First-principles data

HSE06 + SOC run on BiInTa2O8 (space group P-1), electron carriers finished: Seebeck coefficient at 600 K (doping 1e+18 per cm³) = -744 μV/K, Seebeck coefficient at 600 K (doping 1e+19 per cm³) = -546 μV/K, Seebeck coefficient at 600 K (doping 1e+20 per cm³) = -348 μV/K, Seebeck coefficient at 600 K (doping 1e+21 per cm³) = -148 μV/K
r2SCAN+rVV10 run on MnSbS2Cl (space group Pnma) finished: hole mass (along a) = 1.8 m_e, hole mass (along b) = 2.1 m_e, hole mass (along c) = 4.6 m_e
r2SCAN+U+rVV10 run on Tl2MnCl5 (space group Cm) finished: mean spins with what they induce (Mn) = 4 μB
r2SCAN+rVV10 run on P-62m Pd2Si(0001) on Cmc21 Rb2S3(110) finished: shortest distance across = 2.21 Å, interface dipole = 1.78 eV